Calculated properties

r2SCAN+U predicts that A-site-ordered perovskite YCu3Mn4O12 (space group Im-3) has a Vzz at the Y nucleus of 0.00 ×10²¹ V/m², a Vzz at the Cu nucleus of -9.28 ×10²¹ V/m², an asymmetry parameter of the electric field gradient at Cu of 0.28, a Cu quadrupolar coupling constant CQ (absolute value) of 49.4 MHz, a highest ν_NQR(Cu) of 25.0 MHz and a Vzz at the Mn nucleus of -1.27 ×10²¹ V/m².
r2SCAN predicts that BaPd2P3 (space group No. 14) has a Ba 5p electron count per atom (filled states) of 6.0, a band center ε_5p − E_VBM of occupied Ba states of -13.82 eV, a Pd 4d electron count per atom (filled states) of 9.1, a band center ε_4d − E_VBM of occupied Pd states of -3.63 eV, a P 3p electron count per atom (filled states) of 3.8 and a band center ε_3p − E_VBM of occupied P states of -3.61 eV.
r2SCAN+rVV10 with HSE06 band edges gives the hexagonal Mg(0001)/cubic CdTe(110) contact (remark: this method failed a lab check: a barrier's change between two metals on one substrate) an Ec − EF at the interface of 0.115 eV and an EF − Ev at the interface of 1.18 eV. In the lab, Mg on CdTe shows a Schottky barrier for electrons of 0.4 eV (low-resistivity n-type).
r2SCAN gives Mn2CoZn (space group No. 99) a mean Bader effective charge QB of Mn of 0.28 e, a mean Bader effective charge QB of Co of -0.35 e and a mean Bader effective charge QB of Zn of -0.20 e.
HSE06 gives the (100) surface of MoO(HSO4)(SO4) (space group P21/c) (ending in O over O and S, from the bulk band edges) a surface electron affinity of 5.40 eV.
r2SCAN+rVV10 shifted to the HSE06 gap predicts that C17H15BrO (space group C2) has a refractive index at 589 nm normal to the ab plane of 1.73, a refractive index for 589 nm light polarised parallel to the b-axis of 1.83 and an index of refraction along a at a wavelength of 589 nm of 1.86.
r2SCAN predicts that La2Pt3Zn4In (space group No. 115) has a ρλ product along the least favorable axis of 31.8 ×10⁻¹⁶ Ω m².
PBEsol+U+V predicts that Mg2Ni3O8 (space group C2/m) (element: Ni) has an average Hubbard interaction ⟨U⟩ by the linear-response (LR) method of 9.90 eV, an average metal–ligand intersite Hubbard V from linear response of 1.35 eV and a d-state share of the valence band edge calculated with PBEsol+U+V of 4 %.
PET-OMat-S (machine-learned potential) gives La2Pd3Au4 (space group No. 69) (under biaxial strain of -1% in the (100) plane) a strain energy of 2.694 meV atom⁻¹ and a mean biaxial stress (tension positive) of -2.137 GPa.
r2SCAN gives YTiSbO6 (space group P312) a u_rms of Y along c at 298 K of 0.063 Å, an rms thermal displacement of Y atoms normal to the c axis at 298 K of 0.076 Å, a u_rms of Ti along c at 298 K of 0.086 Å, an rms thermal displacement of Ti atoms normal to the c axis at 298 K of 0.062 Å, a u_rms of Sb along c at 298 K of 0.067 Å and an rms thermal displacement of Sb atoms normal to the c axis at 298 K of 0.056 Å.
HSE06+SOC predicts that electrons in GeOSe (space group No. 14) has a maximum S²σ/τ at room temperature of 4.9 ×10¹⁰ W/(m K² s), a maximum S²σ/τ at 600 K of 15 ×10¹⁰ W/(m K² s) and a maximum S²σ/τ at 900 K of 27 ×10¹⁰ W/(m K² s).
r2SCAN gives Mg2RuSn (space group No. 194) a ρλ product along the least favorable axis of 16.6 ×10⁻¹⁶ Ω m².
r2SCAN gives ScMgIrPt (space group No. 216) a colour parameter L* of 82, a CIELAB red-green coordinate a* of 0.00, a CIELAB yellow-blue coordinate b* of 13 and a chroma (C*ab) of 13.
r2SCAN+U+rVV10 gives TlCoCl4 (space group No. 2) a Vzz at the Tl nucleus of 5.54 ×10²¹ V/m², an asymmetry parameter of the electric field gradient at Tl of 0.65, a Vzz at the Co nucleus of 15.5 ×10²¹ V/m², an asymmetry parameter of the electric field gradient at Co of 0.20, a Co quadrupolar coupling constant CQ (absolute value) of 158 MHz and a highest ν_NQR(Co) of 33.6 MHz.
r2SCAN predicts that TiTa3Mn4 (space group No. 123) has a Ti 3d electron count per atom (filled states) of 2.9, a barycentre of the filled part of the Ti 3d band referenced to the Fermi energy of -1.62 eV, a Ta 5d electron count per atom (filled states) of 4.0, a barycentre of the filled part of the Ta 5d band referenced to the Fermi energy of -2.63 eV, a Mn 3d electron count per atom (filled states) of 6.0 and a barycentre of the filled part of the Mn 3d band referenced to the Fermi energy of -1.59 eV.
MACE-MPA-0 (machine-learned potential) predicts that CrPt4 (space group No. 2) (under biaxial strain of -2.4% in the (100) plane) has a strain energy of 17.70 meV atom⁻¹ and a mean biaxial stress (tension positive) of -8.082 GPa.
r2SCAN with HSE06 band edges predicts that H_i in ZrP2S6 (space group No. 84) has a (+/-) charge transition level above the VBM of 1.81 eV and a (+/-) charge transition level below the CBM of 0.69 eV.
r2SCAN predicts that LaCuO3 (space group No. 40) has a root-mean-square displacement of La along one axis at 0 K of 0.032 Å, a root-mean-square displacement of Cu along one axis at 0 K of 0.037 Å and a root-mean-square displacement of O along one axis at 0 K of 0.057 Å.
r2SCAN+rVV10 predicts that CsNaSeCl6 (space group P312) has a Na quadrupolar coupling constant CQ (absolute value) of 1.00 MHz, a highest ν_NQR(Na) of 0.500 MHz, a Vzz at the Se nucleus of 0.23 ×10²¹ V/m², an asymmetry parameter of the electric field gradient at Se of 0.00, a Vzz at the Cl nucleus of 22.2 ×10²¹ V/m² and an asymmetry parameter of the electric field gradient at Cl of 0.09.
r2SCAN gives RbTi2SbO6 (space group No. 15) a heat of formation of -2.61 eV atom⁻¹.
r2SCAN+rVV10 gives Tl2TeI6 (space group No. 14) an average self-force constant of Tl of 19 N/m, an average self-force constant of Te of 123 N/m and an average self-force constant of I of 42 N/m.
r2SCAN predicts that Ni3PtZn4 (space group Pmmm) has a plasma energy ħω_p of 6.10 eV, an rms Fermi velocity ⟨v_F²⟩^(1/2) of 8.03 ×10⁵ m/s, a resistivity–mean free path product (ρλ) of 11.2 ×10⁻¹⁶ Ω m², a ħω_p,min of 5.20 eV, a largest principal plasma frequency of 7.53 eV and a resistivity–mean free path product along the best axis of 7.33 ×10⁻¹⁶ Ω m².
r2SCAN+U gives Li4PbMnO6 (space group No. 5) an energy separation to the next valence band of the same spin of 0.05 eV.
r2SCAN predicts that Bi_Hf in HfZr4N4 (space group No. 87) (1-in-4 replacement) has an energy of substitution of 4.95 eV.
r2SCAN with HSE06 band edges gives N_i in chalcopyrite zinc tin nitride (remark: further charges may be stable) a zero-phonon line (ZPL) for hole capture at q = +1 of 0.76 eV, a relaxation energy for hole capture in charge state +1 of 0.53 eV, a mean phonon energy Eph for capture of a hole by the +1 charge state of 104 meV, a lower limit of the Huang-Rhys parameter for hole capture at q = +1 of 5.1 and a classical hole capture barrier from the configuration coordinate diagram (initial charge +1) of 0.02 eV.
r2SCAN+rVV10 shifted to the HSE06 gap gives Rb3Na2TlBi2 (space group No. 156) a refractive index in the long-wavelength limit of 3.33, an optical dielectric constant of 11.1, a 589 nm refractive index of 3.21, a zero-frequency electronic birefringence Δn(0) of 0.031, a birefringence at a wavelength of 589 nm of 0.538 and a photon energy hν at the 1 per micron onset of direct absorption of 1.11 eV.
r2SCAN predicts that ScMnSi (space group No. 129) has a DOS at the Fermi level of 0.69 per eV per atom.
r2SCAN+rVV10 gives a self-trapped hole in C8H7KO2S (space group No. 14) a stabilisation energy of the self-trapped state of 0.34 eV, an Et − Ev of 0.92 eV, a lattice distortion energy of 0.58 eV and a migration barrier of 0.14 eV.
PBEsol gives a (010) slab of Pd3As2 (space group No. 72) (20.5-Å-thick slab) a surface energy per unit area of 0.76 J/m^2.
HSE06 gives Sn_Te in paratellurite (tellurium(IV) oxide) (remark: further charges may be stable) a zero-phonon line (ZPL) for hole capture at q = -1 of 2.38 eV, a relaxation energy for hole capture in charge state -1 of 1.24 eV, a mean phonon energy Eph for capture of a hole by the -1 charge state of 50 meV, a lower limit of the Huang-Rhys parameter for hole capture at q = -1 of 24.8, a classical hole capture barrier from the configuration coordinate diagram (initial charge -1) of 0.26 eV and a peak emission energy Eem for hole capture at charge -1 (if radiative) of 1.14 eV.
MACE-MPA-0 (machine-learned potential) predicts that TiAu4 (space group No. 62) has a mean atomic volume of 17.5 Å³/atom.
r2SCAN predicts that LaHf2N3 (space group No. 164) has an imaginary dielectric function ε2 (interband only) at 3 eV of 1.4 and an imaginary dielectric function ε2 (interband only) at 5 eV of 5.0.